DFT results

When YRuZn₂ in Pnma is calculated with r2SCAN, the Drude plasma frequency is 2.90 eV, the rms band velocity at the Fermi level is 3.29 ×10⁵ m/s, the λ × ρ_0 is 20.3 ×10⁻¹⁶ Ω m², the plasma frequency along the direction where it is lowest is 2.17 eV, the Drude plasma energy (maximum over directions) is 3.58 eV and the resistivity scaling figure of merit ρλ for the best axis is 13.2 ×10⁻¹⁶ Ω m². We ran r2SCAN on SrSc₅Al₃ in P6₃/mcm and found that its Drude plasma frequency is 2.14 eV, its rms band velocity at the Fermi level is 2.21 ×10⁵ m/s, its λ × ρ_0 is 26.6 ×10⁻¹⁶ Ω m², its plasma frequency along the direction where it is lowest is 1.79 eV, its Drude plasma energy (maximum over directions) is 2.71 eV and its resistivity scaling figure of merit ρλ for the best axis is 15.6 ×10⁻¹⁶ Ω m². We ran r2SCAN on La₃RuAg₂ in Immm and found that its Drude plasma frequency is 3.42 eV, its rms band velocity at the Fermi level is 4.30 ×10⁵ m/s, its λ × ρ_0 is 19.4 ×10⁻¹⁶ Ω m², its plasma frequency along the direction where it is lowest is 3.28 eV, its Drude plasma energy (maximum over directions) is 3.59 eV and its resistivity scaling figure of merit ρλ for the best axis is 17.5 ×10⁻¹⁶ Ω m². We ran r2SCAN on MgPdAg in P63/mmc and found that its Drude plasma frequency is 7.71 eV, its rms band velocity at the Fermi level is 10.9 ×10⁵ m/s, its λ × ρ_0 is 9.28 ×10⁻¹⁶ Ω m², its plasma frequency along the direction where it is lowest is 7.47 eV, its Drude plasma energy (maximum over directions) is 8.15 eV and its resistivity scaling figure of merit ρλ for the best axis is 8.25 ×10⁻¹⁶ Ω m². When LiSr2Ge3 in Pnnm is calculated with r2SCAN, the Drude plasma frequency is 2.37 eV, the rms band velocity at the Fermi level is 5.50 ×10⁵ m/s, the λ × ρ_0 is 48.6 ×10⁻¹⁶ Ω m², the plasma frequency along the direction where it is lowest is 0.47 eV, the Drude plasma energy (maximum over directions) is 3.63 eV and the resistivity scaling figure of merit ρλ for the best axis is 20.6 ×10⁻¹⁶ Ω m². We ran r2SCAN on La₂CoPdN in P4/mmm and found that its Drude plasma frequency is 3.10 eV, its rms band velocity at the Fermi level is 4.61 ×10⁵ m/s, its λ × ρ_0 is 24.8 ×10⁻¹⁶ Ω m², its plasma frequency along the direction where it is lowest is 2.89 eV, its Drude plasma energy (maximum over directions) is 3.48 eV and its resistivity scaling figure of merit ρλ for the best axis is 20.4 ×10⁻¹⁶ Ω m². We ran r2SCAN on IrAgZn₆ in Pmm2 and found that its Drude plasma frequency is 5.92 eV, its rms band velocity at the Fermi level is 8.23 ×10⁵ m/s, its λ × ρ_0 is 12.3 ×10⁻¹⁶ Ω m², its plasma frequency along the direction where it is lowest is 4.23 eV, its Drude plasma energy (maximum over directions) is 7.73 eV and its resistivity scaling figure of merit ρλ for the best axis is 7.64 ×10⁻¹⁶ Ω m². We ran r2SCAN on La₂Au₄GaSi₃ in P4̄m2 and found that its Drude plasma frequency is 4.80 eV, its rms band velocity at the Fermi level is 7.03 ×10⁵ m/s, its λ × ρ_0 is 16.0 ×10⁻¹⁶ Ω m², its plasma frequency along the direction where it is lowest is 3.64 eV, its Drude plasma energy (maximum over directions) is 5.28 eV and its resistivity scaling figure of merit ρλ for the best axis is 13.4 ×10⁻¹⁶ Ω m². We ran r2SCAN on Ag₅Zn₂ in C2/c and found that its Drude plasma frequency is 7.49 eV, its rms band velocity at the Fermi level is 12.1 ×10⁵ m/s, its λ × ρ_0 is 11.2 ×10⁻¹⁶ Ω m², its plasma frequency along the direction where it is lowest is 6.34 eV, its Drude plasma energy (maximum over directions) is 8.24 eV and its resistivity scaling figure of merit ρλ for the best axis is 9.42 ×10⁻¹⁶ Ω m². When Ti₄Pt₅Al in P4/mmm is calculated with r2SCAN, the Drude plasma frequency is 4.07 eV, the rms band velocity at the Fermi level is 3.86 ×10⁵ m/s, the λ × ρ_0 is 11.9 ×10⁻¹⁶ Ω m², the plasma frequency along the direction where it is lowest is 1.03 eV, the Drude plasma energy (maximum over directions) is 4.93 eV and the resistivity scaling figure of merit ρλ for the best axis is 8.14 ×10⁻¹⁶ Ω m². We ran r2SCAN on Cu₆MgS₆ in R3̄m and found that its Drude plasma frequency is 2.77 eV, its rms band velocity at the Fermi level is 3.57 ×10⁵ m/s, its λ × ρ_0 is 23.8 ×10⁻¹⁶ Ω m², its plasma frequency along the direction where it is lowest is 1.07 eV, its Drude plasma energy (maximum over directions) is 3.31 eV and its resistivity scaling figure of merit ρλ for the best axis is 16.8 ×10⁻¹⁶ Ω m². When NaCl-type HoAs is calculated with r2SCAN, the Drude plasma frequency is 2.04 eV, the rms band velocity at the Fermi level is 6.83 ×10⁵ m/s and the λ × ρ_0 is 82.5 ×10⁻¹⁶ Ω m².